With HSE06 + spin-orbit coupling, we obtain for negative charge carriers (e⁻) in Ru₂HfSi [Fm3̄m] a maximum power factor divided by relaxation time at 300 K of 45 ×10¹⁰ W/(m K² s), a maximum power factor divided by relaxation time at 600 K of 87 ×10¹⁰ W/(m K² s) and a maximum power factor divided by relaxation time at 900 K of 120 ×10¹⁰ W/(m K² s).
With LDA, we obtain for a substitutional silver impurity at the nickel site (AgNi) in Ni₃In [P6₃/mmc] (x_Ag = 8.33%) a DOS within ~0.4 eV of EF of 1.253 states/eV per atom and a highest spin moment of any atom of 0.001 μB.
Calculations on ZnTe [F-43m] (+4.5% shear strain between [001] and [110]) with LDA yield a lowest q = 0 optical phonon frequency ν_opt (minus sign if imaginary) of 185.7 cm⁻¹.
With PBEsol, we obtain for NaBaVF₆ [P312] ((0001) biaxial strain, ε = +0.5%) a V/N of 16 Å³/atom.
With r²SCAN+U, we obtain for vanadium trioxide (V₂O₃) [P1] a DOS effective mass md* of the conduction band of 16 m_e, a conduction-band effective DOS at 300 K of 1.6e+21 cm^-3, an energy distance to the next-lowest conduction band with the same spin orientation of 0.18 eV, a valence-band hole effective mass of 14 m_e, a hole density-of-states effective mass of 13 m_e and an effective density of states in the valence band at 300 K of 1.1e+21 cm^-3.
With r²SCAN+rVV10, we obtain for Zn(0001) on MoN-ended MoN(11−20) (δ-MoN structure) an ideal work of separation (W_sep) of 2.02 J/m², a work of adhesion (capped at twice the metal surface energy) of 1.15 J/m², a Young–Dupré contact angle of 0 degrees and an interlayer distance at the interface of 2.17 angstrom.
Calculations on manganese tetraphosphide (MnP₄) [Cc] with r²SCAN yield an occupation n_3d per Mn atom of 6.2, a band center ε_3d − E_VBM of occupied Mn states of -1.84 eV, an occupation n_3p per P atom of 3.4 and a band center ε_3p − E_VBM of occupied P states of -4.96 eV.
Calculations on Sc₄CoZn₃ [P4/mmm] with r²SCAN yield a V/N of 18 Å³/atom.
Calculations on Nb₂RuTe₄ [C2/m] with r²SCAN yield a bulk modulus B of 89 GPa.
With r²SCAN, we obtain for Zr₂AsP [P6₃/mmc] (remark: metallic, and in good metals electrons carry most of the heat) an electronic thermal conductivity at 300 K from the Wiedemann–Franz law (PBEsol) of 32 W/m-K, a B/G ratio of 1.64, a longitudinal elastic wave velocity (vl) of 6.31 km/s, a transverse sound velocity of 3.66 km/s, an average sound speed v_avg of 4.06 km/s, a Debye temperature of 449 K and a theoretical minimum κL of 1.0 W/m-K.
Calculations on LiAg₂PSe₄ [I4̄] with r²SCAN yield a calculated direct band gap of 1.52 eV.
With r²SCAN+rVV10, we obtain for Cu₅SeS₄ [R3̄m] a D_calc of 5.00 g/cc, an energy relative to competing phases of 21 meV atom⁻¹, a cohesive energy (E_coh) of 3.82 eV atom⁻¹ and a density of states at the Fermi energy of 0.74 per eV per atom.
Calculations on VPt₂Al₄ [R3̄m] with r²SCAN yield a d ln M/d ln V of 0.51 and a bulk modulus of elasticity of 159 GPa.
With r²SCAN, we obtain for Cu8O7 [I-4m2] (remark: without LO-TO splitting) an ω_max(Γ) of 676 cm⁻¹.
With PBEsol, we obtain for WPt₄ [I4/m] a formation energy of -0.3 eV atom⁻¹.
With r²SCAN, we obtain for PdZr3S6 [R-3] a bulk modulus B of 61 GPa.
With r²SCAN, we obtain for BaScBS4 [P21/m] (remark: elastically unstable) a D_calc of 3.61 g/cc.
Calculations on VPt₂S₆ [C2/m] (in the unit cell of SnPt₂S₆) with rVV10 (remark: without LO-TO splitting) yield an ω_max(Γ) of 314 cm⁻¹.
With r²SCAN, we obtain for a (0001) slab of Ni₃In₂S₂ [R3̄m] (outermost layer half a layer of In, subsurface S) a surface formation energy of 0.6 J/m².
Calculations on Ba₂BiAlO₆ [R3̄m] with r²SCAN yield an E(VB) − E(VB−1) of 0.08 eV.
With r²SCAN, we obtain for AuAl [Pnma] a percentage change in lattice constant a for a volume change of 1% of 0.22, an axial strain εb (%) at a volume strain of 1% of 0.63 and a relative change in cell parameter c (%) for a relative volume change of 1% of 0.15.
With r²SCAN, we obtain for Zn₃Be₃Se₄S₂ [I4̄2d] a V/N of 19 Å³/atom.
Calculations on Ga3O3N [R-3m] with r²SCAN yield a formation energy of -1.6 eV atom⁻¹.
Calculations on Ga2O3 [Ia-3] with the study of doping limits (r²SCAN, against HSE06's band edges) yield a Fermi-level limit for hole doping, measured upward from the top of the valence band of 1.42 eV and an n-type dopability limit below the conduction-band minimum (CBM) of -0.66 eV.
Calculations on K₂CuFe(CN)₆ [C2/m] with r²SCAN yield a magnetic moment of 0.1 Bohr magnetons per atom.
Calculations on MoCr₇ [I4/mmm] ((001) biaxial strain, ε∥ = +2%, ε⊥ = 0) with PBEsol (remark: without LO-TO splitting) yield an ω_max(Γ) of 319 cm⁻¹.
Calculations on a (101) slab of iron diindium tetraselenide (FeIn₂Se₄) [I4̄2m] (15.4-Å-thick slab) with LDA yield a WF of 5.0 eV.
Calculations on TiMo2Se4S2 [P3m1] with HSE06 + spin-orbit coupling yield a relaxation-time-normalized electrical conductivity of the undoped crystal at 300 K of 1.3 ×10¹⁸ per Ω m s, a relaxation-time-normalized electrical conductivity of the undoped crystal at 600 K of 3.9 ×10¹⁸ per Ω m s and a relaxation-time-normalized electrical conductivity of the undoped crystal at 900 K of 7.2 ×10¹⁸ per Ω m s.
Calculations on body-centered cubic W(110) on top of Sr₂PdO₃(001) with r²SCAN+rVV10 (remark: this method failed a lab check: work of separation) yield a separation work of 1.60 J/m².
With r²SCAN, we obtain for the (100) surface of BaNb5O8 [P4/m] (ending in half a plane of Ba over O) a WF of 2.2 eV.
Calculations on LaIr6Ge6 [P6/mmm] with r²SCAN yield a DOS at EF of 0.24 per eV per atom.
Calculations on Mg14InSn [P4/mmm] with r²SCAN yield a zz component of the In electric-field-gradient tensor in its principal axis system of 4.17 ×10²¹ V/m², an electric field gradient asymmetry η at the indium nucleus of 0.00, a magnitude of CQ(In) of 77.9 MHz and a highest pure quadrupole resonance frequency of indium of 13.0 MHz.